| Crystal | Symmetry | Functional | Result |
|---|---|---|---|
| F6NiRbRh | P312, #149 | r2SCAN+U | ⟨V_Bader⟩(Rb) 26.6 Å3; ⟨V_Bader⟩(Ni) 9.0 Å3; ⟨V_Bader⟩(Rh) 12.1 Å3; ⟨V_Bader⟩(F) 14.8 Å3 |
| Ce2ONCl | P3m1 | DFT (r2SCAN) | ⟨V_Bader⟩(Ce) 19.9 Å3; ⟨V_Bader⟩(O) 14.3 Å3; ⟨V_Bader⟩(N) 17.2 Å3; ⟨V_Bader⟩(Cl) 29.0 Å3 |